{"formula": "La₄NiAl₁₂", "sg": "Im3̄m, cubic", "xc": "DFT-r2SCAN", "principal component of the electric field gradient at the lanthanum site [×10²¹ V/m²]": 5.44, "EFG asymmetry parameter η at the La site": 0.00, "La NQCC (absolute value) [MHz]": 27.1, "maximum lanthanum nuclear quadrupole resonance (NQR) frequency [MHz]": 5.80, "principal component of the electric field gradient at the nickel site [×10²¹ V/m²]": 0.00}
{"formula": "Ba₃FeNb₂O₉", "sg": "C2/m, monoclinic", "xc": "r2SCAN+U", "principal component of the electric field gradient at the iron site [×10²¹ V/m²]": 18.6, "EFG asymmetry parameter η at the Fe site": 0.11, "principal component of the electric field gradient at the niobium site [×10²¹ V/m²]": 1.02, "EFG asymmetry parameter η at the Nb site": 0.03, "Nb NQCC (absolute value) [MHz]": 7.92, "maximum niobium nuclear quadrupole resonance (NQR) frequency [MHz]": 1.32}
{"formula": "Cs2Rb3Cl5", "sg": "C2/m", "xc": "r2SCAN+rVV10", "principal component of the electric field gradient at the cesium site [×10²¹ V/m²]": -0.51, "EFG asymmetry parameter η at the Cs site": 0.90, "Cs NQCC (absolute value) [MHz]": 0.042, "maximum cesium nuclear quadrupole resonance (NQR) frequency [MHz]": 0.008}
{"formula": "ordered Mg₀.₇₅Zn₀.₂₅Pd₃", "sg": "P4/mmm, tetragonal", "xc": "DFT-r2SCAN", "principal component of the electric field gradient at the zinc site [×10²¹ V/m²]": -0.17, "EFG asymmetry parameter η at the Zn site": 0.00, "Zn NQCC (absolute value) [MHz]": 0.508, "maximum zinc nuclear quadrupole resonance (NQR) frequency [MHz]": 0.152}
{"formula": "Y₃RhPt₂AlSn₂", "sg": "Amm2, orthorhombic", "xc": "DFT-r2SCAN", "principal component of the electric field gradient at the rhodium site [×10²¹ V/m²]": 7.22, "EFG asymmetry parameter η at the Rh site": 0.59, "principal component of the electric field gradient at the aluminum site [×10²¹ V/m²]": -0.47, "EFG asymmetry parameter η at the Al site": 0.60, "Al NQCC (absolute value) [MHz]": 1.67, "maximum aluminum nuclear quadrupole resonance (NQR) frequency [MHz]": 0.471}
{"formula": "ordered CaAuIn₁.₅Al₀.₅", "sg": "Cm, monoclinic", "xc": "DFT-r2SCAN", "principal component of the electric field gradient at the aluminum site [×10²¹ V/m²]": 1.72, "EFG asymmetry parameter η at the Al site": 0.15, "Al NQCC (absolute value) [MHz]": 6.10, "maximum aluminum nuclear quadrupole resonance (NQR) frequency [MHz]": 1.82}
{"formula": "Tm₄RhIn", "sg": "F4̄3m, cubic", "xc": "DFT-r2SCAN", "principal component of the electric field gradient at the rhodium site [×10²¹ V/m²]": 10.7, "EFG asymmetry parameter η at the Rh site": 0.00, "principal component of the electric field gradient at the indium site [×10²¹ V/m²]": 11.2, "EFG asymmetry parameter η at the In site": 0.00, "In NQCC (absolute value) [MHz]": 208, "maximum indium nuclear quadrupole resonance (NQR) frequency [MHz]": 34.7}
{"formula": "MgCuGe", "sg": "P4/nmm, tetragonal", "xc": "DFT-r2SCAN", "principal component of the electric field gradient at the magnesium site [×10²¹ V/m²]": -0.72, "EFG asymmetry parameter η at the Mg site": 0.00, "Mg NQCC (absolute value) [MHz]": 3.47, "maximum magnesium nuclear quadrupole resonance (NQR) frequency [MHz]": 1.04, "principal component of the electric field gradient at the copper site [×10²¹ V/m²]": 0.44, "EFG asymmetry parameter η at the Cu site": 0.00}